First-principles data

- Bi2RhLa (space group C2/c, no. 15): r2SCAN+rVV10 La-site Vzz 7.11 ×10²¹ V/m², EFG asymmetry (La) 0.77, La NQCC (absolute value) 35.4 MHz, highest-frequency La NQR line 7.10 MHz, Rh-site Vzz 4.00 ×10²¹ V/m², EFG asymmetry (Rh) 0.43
- HgBeS2 (space group Pna21), at 300 K: r²SCAN κL along a in a single 100 nm grain 1.2 W/(m·K), κL ∥ b (within one 100 nm grain) 1.3 W/(m·K), lattice thermal conductivity along the c axis within a single 100 nm grain 1.3 W/(m·K)
- InAuNiSn (space group P3m1), +1.5% biaxial strain in the (11-20) plane: r²SCAN electron-phonon coupling constant λ 0.431, mean free path of electrons at 300 K 10.31 nm
- ZnFeY2C (space group P4/mmm, no. 123): r2SCAN+SOC orbital magnetic moment of iron with spins along c 0.055 μ_B